DFT results

AgHf<sub>4</sub>S<sub>8</sub> (R-3m, #166) by r2SCAN -> ε<sub>2</sub>^inter(0.5 eV) 0.63, ε<sub>2</sub>^inter(0.75 eV) 0.24, ε<sub>2</sub>^inter(1 eV) 0.07, ε<sub>2</sub>^inter(1.25 eV) 0.07, ε<sub>2</sub>^inter(1.5 eV) 0.12, ε<sub>2</sub>^inter(2 eV) 0.29
ZnNiAl4O8 (R3m) by r2SCAN+U -> K<sub>0</sub> 212 GPa
SrEuCl<sub>4</sub> (P4/mmm, #123) by HSE06 -> computed bandgap 3.74 eV
HgInSeBr (P3m1, #156) by r2SCAN+rVV10 -> E<sub>hull</sub> 61 meV per atom, energy of cohesion 2.47 eV/atom, density ρ 6.57 g/cm³, spin-orbit-corrected formation energy per atom -0.573 eV/atom
AgCu2Bi4 (R-3m) by r2SCAN -> average DOS within approximately ±0.2 eV of the Fermi level 0.440 states/eV per atom
NbBr<sub>4</sub> (C2/m, #12) by HSE06 with spin–orbit coupling -> undoped thermopower S at 900 K with relaxation time inversely proportional to the DOS -897 μV/K
Mg<sub>3</sub>Mn<sub>3</sub>Se<sub>4</sub>Te<sub>2</sub> (P3m1, #156), (0001) in-plane biaxial strain of +3% by CHGNet 0.3.0+D3(BJ) (machine-learned potential) (remark: not the ground state) -> wavenumber of the lowest-lying optical phonon at the Brillouin zone centre (negative if imaginary) 19.48 cm-1
WMoSi2C4 (P3m1), +2% uniaxial strain along [0001], other dimensions held by PET-OMat-S (machine-learned potential) -> wavenumber of the lowest-lying optical phonon at the Brillouin zone centre (negative if imaginary) 56.13 cm-1